First-principles data

formula & space group & case & functional & remark & result \\
\hline
In$_{5}$NAs$_{3}$Sb & Cm, no. 8 & - & HSE06 & - & density of states within about 0.4 eV of the Fermi level 0.062 states/eV per atom \\
C$_{4}$N$_{5}$Se$_{3}$ & P$\bar{1}$, no. 2 & ε$_{biax}$ = +2% in the (001) plane, all other strains zero & r2SCAN+D3(BJ) & doubtful: the average over energy may be far from the value at the Fermi level itself, and can even change the other way & density of states within about 0.4 eV of the Fermi level 0.195 states/eV per atom \\
C28H15N5 & P-1 & - & optB86b-vdW & - & density of states within about 0.4 eV of the Fermi level 0.104 states/eV per atom \\
Ti$_{3}$NbCu$_{2}$Al$_{6}$ & R3m, no. 160 & - & PBEsol & - & density of states within about 0.4 eV of the Fermi level 0.779 states/eV per atom; highest zone-centre vibration of the computed cell 541.8 cm⁻¹; energy of mixing from Nb2CuAl3 and Ti2CuAl3 in the R-3m structure 3.622 meV/atom \\
ordered Sn$_{0.2}$Ge$_{0.6}$Si$_{0.2}$ & Cm, no. 8 & neutral vacancy on the Si sublattice (site 2 of 2), supercell size: 30 atoms & r2SCAN+SOC & - & density of states within about 0.4 eV of the Fermi level 0.208 states/eV per atom \\
Zr$_{2}$PtGa$_{3}$ & P6$_{3}$/mmc, no. 194 & - & N12 & - & density of states within about 0.4 eV of the Fermi level 0.789 states/eV per atom \\
Nb3V2Cr & Cmmm & - & LDA (VWN) & - & density of states within about 0.4 eV of the Fermi level 1.396 states/eV per atom \\
kappa-Co$_{3}$AlC & - & neutral vacancy on the C sublattice, supercell size: 35 atoms & r2SCAN & - & density of states within about 0.4 eV of the Fermi level 0.550 states/eV per atom; spin polarisation near the Fermi level -4.73 %; net spin moment of the cell 17.29 μB; largest spin moment on one atom 1.008 μB \\
ordered PtSe$_{1.8}$Te$_{0.2}$ & P1, no. 1 & neutral vacancy on the Pt sublattice (site 2 of 5), supercell size: 30 atoms & r2SCAN & - & density of states within about 0.4 eV of the Fermi level 0.350 states/eV per atom \\
TaMoCr$_{2}$C$_{2}$ & Pm, no. 6 & - & r2SCAN+rVV10 & - & density of states within about 0.4 eV of the Fermi level 0.717 states/eV per atom \\
β-Nb$_{2}$C & P$\bar{3}$1m, no. 162 & B atom occupying a C lattice site (site 1 of 2), doped with 8.33% boron & PBEsol & - & density of states within about 0.4 eV of the Fermi level 0.523 states/eV per atom \\
fluorite-type PtSn$_{2}$ & - & Cd atom occupying a Pt lattice site, substituted fraction x = 1/8 & PBEsol & doubtful & density of states within about 0.4 eV of the Fermi level 0.443 states/eV per atom \\
Hf$_{5}$In$_{2}$ & P$\bar{1}$, no. 2 & Zn atom occupying an In lattice site, substituted fraction x = 1/8 & SG4 & - & density of states within about 0.4 eV of the Fermi level 0.944 states/eV per atom \\
ZrCoZn & P2$_{1}$/m, no. 11 & - & r2SCAN & - & density of states within about 0.4 eV of the Fermi level 0.579 states/eV per atom \\
Ba2Pt3PdGa4 & C222 & Sn substituting for Ga (site 2 of 3), 1 in 12 & r2SCAN & - & density of states within about 0.4 eV of the Fermi level 0.491 states/eV per atom \\
Ca$_{8}$SnGeP$_{2}$ & I4/mmm, no. 139 & - & PBEsol & - & density of states within about 0.4 eV of the Fermi level 0.395 states/eV per atom; shear modulus (Hill average) 23.73 GPa; Young's modulus (Hill average) 59.66 GPa; highest zone-centre vibration of the computed cell 222.4 cm⁻¹; energy of mixing from Ca4GeP and Ca4SnP in the P4/mmm structure 3.046 meV/atom; Poisson's ratio (Hill average) 0.257 \\